compound & space group & case & method & result \\
\hline
NaTlS2 & R-3m & at 300 K & r²SCAN & phonon frequency at which cumulative κ_lat reaches 50% of the total 53 cm⁻¹; phonon frequency at which cumulative κ_lat reaches 90% of the total 161 cm⁻¹ \\
monoclinic B5H2KO9 & P21/c, monoclinic & - & r²SCAN & electron DOS mass m_de 0.59 m_e; N_c at 300 K 1.1e+19 per cm³; energy separation to the next conduction band 0.87 eV; hole eff. mass 7.6 m_e; hole DOS mass m_dh 7.2 m_e; VB effective density of states at 300 K 4.9e+20 per cm³ \\
monoclinic AgAs2Br2Se2 & C2/m, monoclinic & - & r2SCAN+rVV10 & NN As–Se separation 2.50 angstrom; NN Ag–Br separation 2.74 angstrom \\
orthorhombic LaS3Ti & Pnma, orthorhombic & - & r2SCAN shifted to the HSE06 gap & refractive index n (λ → ∞) 3.36; optical permittivity ε_opt 11.3; 589 nm refractive index 3.01; double refraction at long wavelengths 0.600; birefringence value (Δn) at λ = 589 nm 1.963; direct-transition absorption onset at α = 1 × 10⁴ cm⁻¹ 1.38 eV \\
InAl3P2Sb2 & Cm & - & r²SCAN & lowest zone-center optical phonon frequency (negative if imaginary) 55.95 cm⁻¹ \\
orthorhombic AlGa3Pd4Y2 & Amm2, orthorhombic & - & r²SCAN & lowest zone-center optical phonon frequency (negative if imaginary) 57.21 cm⁻¹ \\
rhombohedral BaC2NiO6 & R-3, rhombohedral & - & r2SCAN+U & total magnetic moment per atom 0.00 μ_B/atom \\
FrInBi2 & C2/c & - & r2SCAN+rVV10 & electronic density of states at the Fermi level N(E_F) 0.044 per eV per atom \\